r2SCAN+rVV10 gives CuSb (space group P4/nmm) (no spin) an energy of formation of 0.16 eV/atom.